Calculations on BiNi2Au5O12 [Cm, #8] with r²SCAN+U (remark: the magnetic order is undecided) yield a magnetic moment of 2.0 μB per formula unit.
With r²SCAN+U, we obtain for VP2O7 [Cc, #9] a magnetic moment of 1.0 μB per formula unit.
Calculations on HfCr2Al5 [I4/mmm, #139] with r²SCAN yield a magnetic moment of 0.00 μB per formula unit.
With PBEsol, we obtain for Cs4IrO4 [C2/m, #12] (remark: other calculations of this phase find no net moment) a magnetic moment of 2.98 μB per formula unit.
Calculations on Ce3Ga3Ge2O10S3 [P-62c, #190] with r²SCAN yield a magnetic moment of 3.00 μB per formula unit.
With HSE06, we obtain for Sn2CrMoS8 [P3m1, #156] (remark: not the ground state) a magnetic moment of 2.03 μB per formula unit.
With r²SCAN, we obtain for Ca3Mn2Cu2As4 [P-3m1, #164] a magnetic moment of 0.00 μB per formula unit.
Calculations on Li4Cu2Se3 [Immm, #71] with r²SCANh yield a magnetic moment of 0.00 μB per formula unit.
With r²SCAN+U, we obtain for Ca2WMoO6 [C2/m, #12] a magnetic moment of 2.0 μB per formula unit.
Calculations on W2VS4Te2 [P3m1, #156] with PBEsol+SOC (remark: another spin order may be lower) yield a magnetic moment of 0.89 μB per formula unit.
With r²SCAN, we obtain for Ga6ON5 [P3m1, #156] a magnetic moment of 0.00 μB per formula unit.
With AM05, we obtain for D019 Fe3Sn [P63/mmc, #194] a magnetic moment of 7.03 μB per formula unit.
Calculations on W2VN3 [C2/m, #12] with r²SCAN yield a magnetic moment of 0.00 μB per formula unit.
Calculations on MnPt3 [P63/mmc] with PBEsol yield a magnetic moment of 4.24 μB per formula unit.
Calculations on Sc2V4Ga3N3 [C2/c] with r²SCAN yield a magnetic moment of 0.00 μB per formula unit.
With AM05+U, we obtain for CuZnHgBO4 [I-4] a magnetic moment of 0.05 μB per formula unit.
Calculations on Lu4Fe3O12 [C2/m] with r²SCAN yield a magnetic moment of 0.00 μB per formula unit.
Calculations on FeGa2Te5 [Pmn21] with r²SCAN+rVV10 yield a magnetic moment of 0.00 μB per formula unit.
Calculations on L12 CrNi3 [Pm-3m] with r²SCAN yield a magnetic moment of 2.24 μB per formula unit.
Calculations on GdAu2 [I4/mmm, #139] with r²SCAN yield a magnetic moment of 0.00 μB per formula unit.
With r²SCAN, we obtain for ZnMnN [R3m, #160] a magnetic moment of 0.00 μB per formula unit.
Calculations on BaDyO6I [P312, #149] with r²SCAN (remark: doubtful: the cell isn't fully relaxed; another spin order may be lower) yield a magnetic moment of 5.00 μB per formula unit.
With PBEsol, we obtain for Pr4Mn8GeSi3C4 [Pm] (remark: 4f moments left out; the magnetic order is undecided) a magnetic moment of 0.34 μB per formula unit.
Calculations on CuPt-ordered InAlP2 [R3m] with r²SCAN+rVV10 yield a magnetic moment of 0.00 μB per formula unit.
Calculations on Ni3TeO6-type Mn2FeWO6 with PBE0 (remark: the magnetic order is undecided) yield a magnetic moment of 4.0 μB per formula unit.
With r²SCAN+rVV10, we obtain for Ta2Bi2O [P21, #4] (remark: the magnetic order is undecided) a magnetic moment of 0.1 μB per formula unit.
With PBEsol, we obtain for CrVO4 [Cmmm] a magnetic moment of 3.00 μB per formula unit.
Calculations on MnPd4Cu4 [I4/mmm, #139] with HISS yield a magnetic moment of 4.64 μB per formula unit.
Calculations on K2LaPaS4 [P2/m] with r²SCAN+rVV10 yield a magnetic moment of 0.00 μB per formula unit.
With r²SCAN, we obtain for YTaN2 [Pnma, #62] a magnetic moment of 0.00 μB per formula unit.
With r²SCAN+U, we obtain for BaNpHfO6 [P-31c, #163] a magnetic moment of 1.00 μB per formula unit.
With PBE, we obtain for MnB2ZrO6 [R-3, #148] (remark: other calculations of this phase find no net moment) a magnetic moment of 5.0 μB per formula unit.